Simulation summary

Ta₂₈.₅₇O₇₁.₄₃ glass, carbon interstitial (Cᵢ) by hybrid DFT (HSE06) (remark: this method failed its lab check; a learned potential made the glass) → std. dev. of the -1/-4 charge transition level (above VBM, over sites) 0.26 eV, std. dev. of the +2/-2 charge transition level (above VBM, over sites) 0.13 eV, std. dev. of the +2/-4 charge transition level (above VBM, over sites) 0.10 eV
amorphous SiO2, S on O's site by hybrid DFT (HSE06) (remark: this method failed its lab check; a learned potential made the glass; HSE06 spreads holes too much in silica) → std. dev. of the +2/+1 charge transition level (above VBM, over sites) 0.39 eV, std. dev. of the +1/0 charge transition level (above VBM, over sites) 0.06 eV, std. dev. of the +2/0 charge transition level (above VBM, over sites) 0.19 eV
a-InGaZnO (atomic ratio In:Ga:Zn:O = 14.3:14.3:14.3:57.1), substitutional Sn impurity at the Zn site by hybrid DFT (HSE06) (remark: this method failed its lab check; a learned potential made the glass; often metastable) → std. dev. of the +2/0 charge transition level (above VBM, over sites) 0.14 eV
In₄₀O₆₀ glass, gadolinium at the indium position (Gd_In) by hybrid DFT (HSE06) (remark: this method failed its lab check; a learned potential made the glass) → std. dev. of the +1/0 charge transition level (above VBM, over sites) 0.19 eV
Zr₁₆.₆₇Si₁₆.₆₇O₆₆.₆₇ glass, bismuth at the zirconium position (Bi_Zr) by hybrid DFT (HSE06) (remark: this method failed its lab check; a learned potential made the glass) → std. dev. of the 0/-1 charge transition level (above VBM, over sites) 0.17 eV, std. dev. of the -1/-2 charge transition level (above VBM, over sites) 0.28 eV